First-principles data

formula	symmetry	case	functional	result	observed
AuAl	P6̄m2	-	HSE12s	calculated band-gap energy 0.00 eV	AuAl (phase not stated): band gap = 0 eV (metallic, no gap)
InGa2Al3Sb6	P3m1	+1% biaxial strain in the (11-20) plane	PBEsol	volume per atom 30.2 Å³/atom	-